[r2SCAN+rVV10] CPN3 (Cmcm): density = 2.50 g/cm³, energy above competing phases = 270 meV/atom, cohesive energy = 5.12 eV/atom
[r2SCAN+rVV10 with HSE06 band edges] RbPaS3 (Pm-3m), H at an interstitial site, in the growth that favours it most: formation energy with Fermi level in mid gap = 1.24 eV
[DFT-r2SCAN] m-hafnium dioxide, complex of Sr at the Hf position and Al at the Hf position (remark: the host may rearrange around Al_Hf–Sr_Hf(-1)): transition level above valence band (-1/-3) = 1.18 eV
[DFT-r2SCAN] LaY2Ni6 (P6/mmm): resistivity times mean free path along worst axis = 27.6 ×10⁻¹⁶ Ω m²